First-principles data

[optB88-vdW] orthorhombic PdPtRhSc (space group Pmmm): unit cell volume = 63.03 Å³, number of formula units Z = 1
[PBEsol] tetragonal Ga2N5SbSc2 (space group I-4m2): volume of the conventional unit cell (20 atoms) = 275.9 Å³
[r2SCAN] orthorhombic NPtTi3 (space group Cmcm): unit cell volume (Z = 4) = 273.4 Å³
[r2SCAN] rhombohedral Ca2Ir3Np (space group R-3m): conventional cell volume (hexagonal axes) = 355.7 Å³, number of formula units Z = 3
[LDA] trigonal CeMgP2Ru2 (space group P-3m1): unit-cell volume (6 atoms) = 94.12 Å³
[PBEsol] rhombohedral AgF2Rb (space group R-3m): unit cell volume (hexagonal axes) = 298.6 Å³, number of formula units Z = 3, volume per atom = 24.88 Å³
[r2SCAN] monoclinic Hf4MgN12Ti7 (space group P2/m): unit cell volume (24 atoms) = 246.7 Å³
[MACE-MPA-0 (machine-learned potential)] ScInGaAlO6 (space group R3): unit-cell volume (hexagonal axes) = 327.2 Å³, number of formula units Z = 3, volume per atom = 10.91 Å³
[r2SCAN] tetragonal La4N4Sc (space group I4/m): unit cell volume (18 atoms) = 346.9 Å³
[r²SCAN+rVV10] tetragonal Hf2In4Y (space group I4/mmm): conventional cell volume = 319.8 Å³, number of formula units Z = 2
[r2SCAN] orthorhombic C2GaV5 (space group Immm): volume of the unit cell (Z = 2) = 181.0 Å³
[r²SCAN+rVV10] tetragonal AgAuBr4 (space group I4/mcm): cell volume V = 647.0 Å³, number of formula units Z = 4
[r2SCAN] orthorhombic B2MoV (space group Amm2): unit-cell volume (8 atoms) = 77.20 Å³
[PBE] Al3As2Sb (space group Imm2): unit cell volume (Z = 2) = 307.5 Å³
[r2SCAN] chabazite-type aluminum phosphate: cell volume V (hexagonal axes, Z = 18) = 2467 Å³
[r2SCAN] YZrNbB6 (space group R3m): unit cell volume (hexagonal axes) = 280.5 Å³, number of atoms in the cell = 27, volume per atom = 10.39 Å³
[PBEsol] rhombohedral CdMn2O6Zr (space group R3): conventional cell volume (hexagonal axes) = 334.4 Å³, number of atoms in the cell = 30
[MACE-MPA-0 (machine-learned potential)] monoclinic Nb4Ta (space group C2/m): unit cell volume (10 atoms) = 183.0 Å³
[AM05] tetragonal Ag2MgMoSe4 (space group I-4) (remark: not the ground state): conventional cell volume (Z = 2) = 410.4 Å³, volume per atom = 25.65 Å³
[Stillinger-Weber (force field)] cubic zinc telluride (space group F-43m): conventional cell volume (Z = 4) = 227.1 Å³
[PBEsol] tetragonal Au4BMg2Sc2 (space group I4/mmm): unit cell volume (18 atoms) = 312.3 Å³
[r²SCAN+rVV10] orthorhombic B8Ba3O16Sr (space group Pnc2): volume of the unit cell = 749.8 Å³, number of formula units Z = 2
[PBEsol] Pt2Al (space group Fm-3m): unit cell volume = 190.8 Å³, number of atoms in the cell = 12
[r2SCAN] tetragonal AgCo2Si2 (space group P4/mbm): volume of the unit cell (10 atoms) = 119.3 Å³
[PBE+D3(BJ)] bulk Janus 3R-molybdenum sulfide selenide: unit-cell volume (hexagonal axes) = 164.8 Å³, number of formula units Z = 3
[RPBE] MnP-type CrP (space group Pnma): unit-cell volume = 99.32 Å³, number of formula units Z = 4, volume per atom = 12.41 Å³
[PBEsol] orthorhombic Au7PtZr (space group Imm2): unit cell volume = 309.3 Å³, number of formula units Z = 2
[r2SCAN] tetragonal AlKO4Si (space group I-4): unit cell volume (Z = 2) = 215.1 Å³
[r²SCAN+D3(BJ)] moschelite (HgI) (space group I4/mmm): volume of the conventional unit cell (8 atoms) = 287.1 Å³
[r2SCAN] orthorhombic BaCu2GeS4 (space group I222): unit cell volume (Z = 2) = 368.3 Å³, volume per atom = 23.02 Å³
[MACE-MPA-0 (machine-learned potential)] MnFe3N4 (space group Pc): conventional cell volume = 152.5 Å³, number of atoms in the cell = 16
[r2SCAN] Hf5Ge4 (space group P63/mcm): volume of the conventional unit cell (Z = 2) = 330.3 Å³, volume per atom = 18.35 Å³